- magnesium germanide (Mg2Ge) (P-62m): DFT-PBEsol cell volume (9 atoms) 178.2 Å³
- SrC2O2N2 (R3c): r2SCANh conventional cell volume (hexagonal axes) 1537 Å³, number of formula units Z 18
- Ba2Cu3O4Cl2 (I4/mmm): HSEsol unit cell volume 412.1 Å³, number of atoms in the cell 22
- barium bismuth cobalt oxide (Ba2BiCoO6) (I4/mmm): r2SCAN+U unit cell volume (Z = 2) 282.6 Å³, volume per atom 14.13 Å³
- cadmium zinc selenide (Cd3ZnSe4) (R3m): mBEEF volume of the unit cell (hexagonal axes) 665.6 Å³, number of formula units Z 3
- Ba5Hf4Se13 (I4/mmm): DFT-PBEsol cell volume 1246 Å³, number of formula units Z 2
- KCNSe (P2_1/c): DFT-HSE06 unit cell volume (16 atoms) 431.1 Å³
- intermetallic TiPd2Be (P4/mmm): DFT-r2SCAN volume of the unit cell (4 atoms) 52.92 Å³